Formula; Space group; Functional; Result
KGeSe3; Cc; DFT (r2SCAN); unit cell volume (40 atoms) 1234 Å³
ScGaAlN3; P3m1; DFT (PBE); unit cell volume (Z = 2) 148.0 Å³
TiP-type HfP; P63/mmc; PET-MAD-S 1.6 (machine-learned potential); unit cell volume (Z = 4) 143.4 Å³
ZrMoO4; C2/m; r2SCAN+U; "unit cell volume (Z = 2) 147.2 Å³; volume per atom 12.27 Å³"
FeCoPt; Pnma; EAM (force field); unit cell volume (12 atoms) 143.3 Å³
Au2Hf2O5; P4/mbm; DFT (r2SCAN); unit cell volume (18 atoms) 245.0 Å³
Hf10Ge9TeO40; C2; DFT (r2SCAN); unit cell volume (Z = 2) 1261 Å³
Au2Cu; P4/nmm; HSEsol; unit cell volume (6 atoms) 90.89 Å³
Au2AgIn; Pmmn; PET-OMAD-S (machine-learned potential); unit cell volume (Z = 2) 142.3 Å³
Pb2SSe; P4/nmm; DFT (PBEsol); "unit cell volume 216.7 Å³; number of atoms in the cell 8"
Pt5NiGe3Si; Amm2; DFT (PBEsol); unit cell volume (Z = 2) 304.6 Å³
K3NaIr2O9; P63/mmc; DFT (r2SCAN); unit cell volume (30 atoms) 442.5 Å³
ZnAl2GeN4; I-42m; hybrid DFT (HSE06); "unit cell volume (Z = 2) 173.6 Å³; volume per atom 10.85 Å³"
La2TiN3H; Immm; DFT (r2SCAN); "unit cell volume 192.2 Å³; number of formula units Z 2"
BaTe2O6; Cmcm; DFT (PBEsol); unit cell volume (Z = 4) 527.4 Å³
Ti7B3; C2/m; DFT (r2SCAN); unit cell volume (40 atoms) 536.8 Å³
LaNiBN; P4/nmm; DFT (PBE); unit cell volume (8 atoms) 104.8 Å³
Eu2Pt; Fm-3m; DFT (r2SCAN); "unit cell volume (12 atoms) 357.1 Å³; volume per atom 29.76 Å³"
Zr4Fe2As3; Amm2; DFT (PBEsol); unit cell volume (18 atoms) 295.7 Å³
In2AsPSe8; P1; vdW-DF-cx; "unit cell volume (Z = 1) 337.3 Å³; volume per atom 28.11 Å³"
In4Sb3N; P-43m; DFT (r2SCAN); "unit cell volume 233.9 Å³; number of formula units Z 1; volume per atom 29.23 Å³"
Zr2N2S; I4/mmm; PET-MAD-S 1.6 (machine-learned potential); "unit cell volume 206.6 Å³; number of formula units Z 2; volume per atom 20.66 Å³"
hexagonal BaVS3; P63/mmc; PET-OMat-S (machine-learned potential); "unit cell volume (Z = 2) 224.4 Å³; volume per atom 22.44 Å³"
BeAl2Ni3; P-3m1; SevenNet-0 (machine-learned potential); "unit cell volume 66.48 Å³; number of formula units Z 1"